Simulation summary

When rhombohedral silver plutonium chloride Ag3PuCl6 (R-3) is calculated with r2SCAN+rVV10, the energy above the convex hull is 52 meV per atom, the E_coh is 3.47 eV atom⁻¹, the crystal density is 5.11 g/cc and the formation energy E_f calculated with spin–orbit coupling (SOC) is -1.342 eV atom⁻¹.

When orthorhombic Hf-Zr-Co compound Hf2ZrCo (Cmcm) is calculated with r2SCAN with spin–orbit coupling, the m_orb(Co) for M ∥ a is 0.034 μ_B and the orbital moment of Co for c-axis magnetisation is 0.041 μ_B.

We ran SCAN on tetragonal potassium copper hydride KCuH3 (I4/mmm) (at the lattice parameters of KAuH3) and found that its computed band gap is 1.5 eV.

We ran r²SCAN on cubic Ba-Ru-Ga compound Ba3Ru4Ga4 (I-43m) and found that its interband ε_2 at 3 eV is 12 and its interband ε_2 at 5 eV is 6.0.

We ran r2SCAN+SOC on the (100) surface of Zr2ZnIn (I4/mmm) (8.7 Å film) and found that its E_vac − E_F is 3.8 eV.

When tetragonal La-Ti-Ir-Al compound LaTiIr2Al (I-4m2) is calculated with r²SCAN, the real part of the dielectric function at 633 nm is 5.4 and the imaginary part of the dielectric constant at a wavelength of 633 nm is 16.

When orthorhombic HfV3CN2 (Imm2) is calculated with PET-OMAD-S (machine-learned potential) (remark: without LO-TO splitting), the highest phonon wavenumber at q = 0 (without LO–TO splitting) is 786 1/cm.

When SrNi4Si (Pmma) is calculated with r²SCAN, the crystal density is 6.85 g/cc, the energy relative to competing phases is 50 meV per atom, the E_coh is 4.47 eV atom⁻¹ and the N(E_F) is 0.38 per eV per atom.

We ran r²SCAN on the (010) surface of OsSbS (P21/c) (ending in SbS over Os) and found that its Δz of surface S (positive away from the slab center) is 0.01 Å and its Δz of surface Sb (positive away from the slab center) is 0.11 Å.

We ran r2SCAN with HSE06 band edges on S on N's site in MgZrN2 (I41/amd) (in the growth that favours it most) and found that its defect formation energy ΔH_D,q (q = +1, E_F = E_V) is 0.55 eV and its defect formation energy ΔH_D,q (q = 0, E_F = E_V) is 2.14 eV.

When monoclinic magnesium aluminum cadmium sulfide Mg2Al2CdS6 (C2/m) is calculated with PET-OMat-S (machine-learned potential), the formation enthalpy is -1.1 eV atom⁻¹.

When SrAl2O4 (Fd-3m) is calculated with r2SCAN, harmonic, the lowest Γ-point optical phonon frequency (r2SCAN, negative if imaginary) is 140 1/cm, the highest optical phonon frequency at the Gamma point calculated with r2SCAN without LO/TO splitting is 780 1/cm, the lowest cell-doubling phonon frequency (r2SCAN, negative if imaginary) is -41 1/cm, the softest unstable phonon frequency calculated with the r2SCAN functional (negative, or 0 if there is none) is -41 1/cm and the maximum phonon wavenumber at the r2SCAN level is 783 1/cm.

When rhombohedral zinc chromium vanadium oxide Zn2CrV3O8 (R-3) (T = 600 K) is calculated with r2SCAN+U, the upper cut-off frequency enclosing 50% of the integrated spectral thermal conductivity κ(ω) for 100 nm grains is 100 1/cm and the upper cut-off frequency enclosing 90% of the integrated spectral thermal conductivity κ(ω) for 100 nm grains is 248 1/cm.

When trigonal AgAsSeO6 (P312) is calculated with r²SCAN, the average self-force constant of Ag is 47 N/m, the average self-force constant of As is 563 N/m, the average self-force constant of Se is 656 N/m and the average self-force constant of O is 261 N/m.

When orthorhombic cesium mercury bromide Cs3HgBr5(001) (Pnma) (top layer Br, then Cs, from the bulk band edges) is calculated with r2SCAN+rVV10, the E_vac − E_VBM is 6.2 eV.

When orthorhombic Ca-Mg-Ag compound CaMg5Ag2 (Immm) is calculated with r²SCAN, the bulk modulus is 42 GPa.

When HoVO4 (I41/amd) (at 600 K) is calculated with r²SCAN, the median mean free path (MFP) of heat-conducting phonons is 15 nm, the median speed of heat-carrying phonons is 2.9 km s⁻¹ and the median relaxation time of heat-carrying phonons is 4.8 ps.

We ran r2SCAN+U on Li5Fe2(CO3)2(PO4)2 (P1) and found that its highest spin moment in any atom-centred sphere is 3.99 μ_B.

We ran HSE06 on Ba2CuZnO4 (P4/mmm) and found that its computed band gap is 2.2 eV.

We ran r2SCAN+U on triclinic Mn4O7F (P1) and found that its degree of transport spin polarisation is 100 %.

We ran LDA on cubic indium thallium hydride InTlH6 (Fm-3m) and found that its bulk modulus is 47 GPa.

We ran r²SCAN on La5Rh2Bi (I4/mcm) and found that its mean Bader basin volume V_Bader of La is 26.5 Å³, its mean Bader basin volume V_Bader of Rh is 30.4 Å³ and its mean Bader basin volume V_Bader of Bi is 43.8 Å³.

We ran HSE06 on rhombohedral Rh2(SO4)3 (R-3) and found that its computed band gap is 3.6 eV.

We ran r2SCAN shifted to the HSE06 gap on triclinic ErMoO4Br (P-1) and found that its n_∞ is 2.02, its ε_inf is 4.10, its refractive index at a wavelength of 589 nm is 2.08, its long-wavelength refractive-index anisotropy is 0.116, its Δn(589 nm) is 0.129 and its reciprocal dispersive power is 24.